Calculated properties

r2SCAN gives V5WMo6 (Immm) an energy above the ground-state hull of 3 meV atom⁻¹, a cohesive energy of 5.55 eV atom⁻¹, a total DOS at the Fermi energy of 0.53 per eV per atom, a Sommerfeld constant without mass enhancement of 15.0 mJ/(mol K²), a ρ of 9.64 g/cc and a heat of formation with spin-orbit effects included of -0.125 eV atom⁻¹.
r2SCAN predicts that ScZr2P (Cmcm, #63) has an energy above the ground-state hull of 35 meV atom⁻¹, a cohesive energy of 5.59 eV atom⁻¹, a total DOS at the Fermi energy of 0.53 per eV per atom, a Sommerfeld constant without mass enhancement of 5.04 mJ/(mol K²) and a ρ of 5.30 g/cc.
r2SCAN gives SrCa6Ni2 (Immm, #71) an energy above the ground-state hull of 106 meV atom⁻¹, a cohesive energy of 2.57 eV atom⁻¹, a total DOS at the Fermi energy of 0.78 per eV per atom, a Sommerfeld constant without mass enhancement of 16.65 mJ/(mol K²) and a ρ of 2.45 g/cc.
r2SCAN gives NiRh2Ga3 (P4/mmm) an energy above the ground-state hull of 31 meV atom⁻¹, a cohesive energy of 4.60 eV atom⁻¹, a total DOS at the Fermi energy of 0.46 per eV per atom, a Sommerfeld constant without mass enhancement of 6.42 mJ/(mol K²) and a ρ of 10.07 g/cc.
r2SCAN predicts that Sc2MgInC (P4/mmm, #123) has an energy above the ground-state hull of 59 meV atom⁻¹, a cohesive energy of 4.47 eV atom⁻¹, a total DOS at the Fermi energy of 0.50 per eV per atom, a Sommerfeld constant without mass enhancement of 5.85 mJ/(mol K²) and a ρ of 4.37 g/cc.
r2SCAN gives ScCrRh4Al2 (P4/mmm) an energy above the ground-state hull of 0.0 meV atom⁻¹, a cohesive energy of 5.47 eV atom⁻¹, a total DOS at the Fermi energy of 0.48 per eV per atom, a Sommerfeld constant without mass enhancement of 9.04 mJ/(mol K²) and a ρ of 8.25 g/cc.
r2SCAN gives MoRh4Pt7 (P-1) an energy above the ground-state hull of 43 meV atom⁻¹, a cohesive energy of 5.72 eV atom⁻¹, a total DOS at the Fermi energy of 1.28 per eV per atom, a Sommerfeld constant without mass enhancement of 36.2 mJ/(mol K²), a ρ of 17.59 g/cc and a heat of formation with spin-orbit effects included of -0.127 eV atom⁻¹.
r2SCAN predicts that Zr2Pt2In (P42/mnm) has an energy above the ground-state hull of 0.0 meV atom⁻¹, a cohesive energy of 6.09 eV atom⁻¹, a total DOS at the Fermi energy of 0.53 per eV per atom, a Sommerfeld constant without mass enhancement of 6.25 mJ/(mol K²), a ρ of 11.76 g/cc and a heat of formation with spin-orbit effects included of -1.055 eV atom⁻¹.
r2SCAN predicts that Sc3GaC (Pm-3m) has an energy above the ground-state hull of 0.0 meV atom⁻¹, a cohesive energy of 5.29 eV atom⁻¹, a total DOS at the Fermi energy of 0.07 per eV per atom, a Sommerfeld constant without mass enhancement of 0.75 mJ/(mol K²) and a ρ of 4.04 g/cc.
r2SCAN predicts that Ag4AuGa3 (I4/mmm, #139) has an energy above the ground-state hull of 107 meV atom⁻¹, a cohesive energy of 2.91 eV atom⁻¹, a total DOS at the Fermi energy of 0.30 per eV per atom, a Sommerfeld constant without mass enhancement of 5.68 mJ/(mol K²), a ρ of 10.25 g/cc and a heat of formation with spin-orbit effects included of 0.014 eV atom⁻¹.
r2SCAN gives Mg3Zn4Ga4 (Immm, #71) an energy above the ground-state hull of 54 meV atom⁻¹, a cohesive energy of 2.11 eV atom⁻¹, a total DOS at the Fermi energy of 0.25 per eV per atom, a Sommerfeld constant without mass enhancement of 6.6 mJ/(mol K²) and a ρ of 5.35 g/cc.
r2SCAN gives Ca2Pd2In (C2/c, #15) an energy above the ground-state hull of 0.0 meV atom⁻¹, a cohesive energy of 3.72 eV atom⁻¹, a total DOS at the Fermi energy of 0.28 per eV per atom, a Sommerfeld constant without mass enhancement of 3.35 mJ/(mol K²) and a ρ of 5.91 g/cc.
r2SCAN predicts that WCrRuPt (Pmmm, #47) has an energy above the ground-state hull of 146 meV atom⁻¹, a cohesive energy of 5.97 eV atom⁻¹, a total DOS at the Fermi energy of 0.46 per eV per atom, a Sommerfeld constant without mass enhancement of 4.40 mJ/(mol K²), a ρ of 15.58 g/cc and a heat of formation with spin-orbit effects included of -0.104 eV atom⁻¹.
r2SCAN gives Sc3Ir4Ga (R-3m) an energy above the ground-state hull of 15 meV atom⁻¹, a cohesive energy of 6.41 eV atom⁻¹, a total DOS at the Fermi energy of 0.02 per eV per atom, a Sommerfeld constant without mass enhancement of 0.40 mJ/(mol K²), a ρ of 12.81 g/cc and a heat of formation with spin-orbit effects included of -0.959 eV atom⁻¹.
r2SCAN gives Ti3MnIr4 (P4/mmm, #123) an energy above the ground-state hull of 49 meV atom⁻¹, a cohesive energy of 6.54 eV atom⁻¹, a total DOS at the Fermi energy of 0.69 per eV per atom, a Sommerfeld constant without mass enhancement of 12.96 mJ/(mol K²), a ρ of 13.61 g/cc and a heat of formation with spin-orbit effects included of -0.808 eV atom⁻¹.
r2SCAN+U predicts that Ca2FePdO6 (P2_1/c, #14) has an energy above the ground-state hull of 42 meV atom⁻¹, a total DOS at the Fermi energy of 0.52 per eV per atom, a Sommerfeld constant without mass enhancement of 12.3 mJ/(mol K²) and a ρ of 5.03 g/cc.